DFT results

compound	symmetry	case	experimental value	theory	remark	calculated band gap [eV]
CaGa2P2	#10	-	-	HSE06	-	1.3
ordered InSe0.75S0.25	#160	+1% equibiaxial strain in (0001)	-	DD-r2SCANH	-	1.4
Ga6SbIO14F2	Imm2	-	-	G0W0 with spin-orbit coupling	-	2.6
Al4PAs2Sb	#111	uniaxial [110] strain of +2.4%	-	AM05	-	0.5
Sr3CoMn2O9	#12	-	-	r2SCAN+U	-	0.0
CsKSiSeS2	#12	-	-	r2SCAN+rVV10	-	2.9
Ni14GaSb	#123	-	-	HSE06	-	0.0
(010)-oriented SrTlO2Br surface	#11	thickness t = 8.7 Å	-	TASK	-	3.3
ordered SnSe0.5S1.5	#166	-2.4% equibiaxial strain in (0001)	-	r2SCAN	-	1.1
Er3GaTe2	Immm	-	-	HSE06	4f levels left out	0.0
hexagonal TiB2	-	under uniaxial strain of +3.6% in the [11-20] direction, other dimensions fixed	unstrained TiB2 (P6/mmm): band gap 0 eV (a metal, no gap)	v2-sregTM	-	0.0
MgCd4Se5	I-4	-	-	HSE06	-	1.9